| Compound | Symmetry | Case | Method | Result |
|---|---|---|---|---|
| F6FeMn | No. 15 | - | HSE06 | HSE06 mean altermagnetic band splitting 0.071 eV |
| C2H8NCl | No. 11 | - | r2SCAN+rVV10 | C46 0.5 GPa |
| LaMoO4F | C2/m | - | r2SCAN | maximum polar-mode LO frequency ωLO 990 cm-1 |
| As2Mg | No. 98 | - | r2SCAN | average self-force constant of Mg 76 N/m; average self-force constant of As 140 N/m |
| MnO2Rb | No. 2 | (110)-oriented surface, outermost layer Rb, subsurface Rb | r2SCAN+U | magnetization integrated within the sphere around each topmost Mn atom 3.24 Bohr magnetons |
| O2S3Sb2Sr2 | No. 12 | -1.2% equibiaxial strain in (001) | BEEF-vdW | energy difference ΔE with respect to the unstrained lattice 2.297 meV/atom; mean in-plane normal stress in the tension-positive convention -1.284 GPa |
| Zr2TiAs2 | P4/mbm | - | r2SCAN | volume 18 Å³ per atom |
| Al7Co | No. 10 | Ge(Al) (site 2 of 5), 7.14% Ge-doped | r2SCAN | cell parameter a 4.654 angstrom; lattice constant b 2.817 angstrom; unit-cell parameter c 9.114 angstrom; average nearest-neighbor distance at the 12-coordinate dopant site 2.835 angstrom; ΔV_atom/V_atom 0.389 % |